## w-AlN, conduction electrons
r2SCAN+SOC results
largest ratio of power factor to scattering time at room temperature: 2.3 ×10¹⁰ W/(m K² s)
largest ratio of power factor to scattering time at 600 K: 6.3 ×10¹⁰ W/(m K² s)
largest ratio of power factor to scattering time at 900 K: 14 ×10¹⁰ W/(m K² s)

## Gd2 Ge1 O5 (P2$_{1}$/c)
r2SCAN meta-GGA results
remark: without scattering by spins
κ$_{L}$ along a at room temperature (BTE, r2SCAN): 1.72 W/m-K
component of the lattice thermal conductivity tensor along b at room temperature (DFT-r2SCAN, BTE): 2.40 W/m-K
c-axis phonon thermal conductivity κ$_{ph}$ at room temperature (Boltzmann transport equation, r²SCAN meta-GGA): 2.47 W/m-K
isotope-pure κ$_{ph}$ at room temperature, averaged over directions (BTE, r2SCAN): 2.14 W/m-K
maximum directional lattice thermal conductivity at room temperature from the Boltzmann transport equation with r2SCAN: 2.54 W/m-K

## La2NiSn6 (Amm2)
r2SCAN meta-GGA results
electronic density of states at the Fermi level N(E$_{F}$): 0.29 per eV per atom

## Co1 Ge1 Pt1 Si1 (Pmc2$_{1}$)
r2SCAN meta-GGA results
length of lattice vector a: 3.455 angstrom
cell parameter along the b axis: 5.992 angstrom
cell length c: 5.344 angstrom
calculated density: 10.65 g/cm³
mean nearest-neighbour distance: 2.348 angstrom
distance from cobalt to the closest atom in its first coordination shell: 2.313 angstrom

## Co1 Pt1 (Pmma)
r2SCAN meta-GGA results
D(E$_{F}$) with spin-orbit interaction: 0.70 per eV per atom
cohesive energy with SOC: 5.01 eV per atom

## Co1 Sn1 Zn1 (Pnma)
r2SCAN meta-GGA results
ρλ along the worst axis: 29.5 ×10⁻¹⁶ Ω m²

## Ba1 F1 Na1 S1 (P4/nmm), +2.4% [001] uniaxial strain
r2SCAN meta-GGA results
min. optical phonon freq. at Γ (imag. as negative): 68.97 cm⁻¹
⟨ε$_{∞}$⟩: 3.434
n$_{∞}$ (orientational average): 1.853
optical birefringence (extraordinary minus ordinary): -0.064

## wurtz-stannite Ag$_{2}$CdGeS$_{4}$, V$_{Ag}$ migration, ion charge: 1, path: the easiest that leads in all three directions
r2SCAN on a learned potential's paths results
E$_{m}$ (3D): 1.19 eV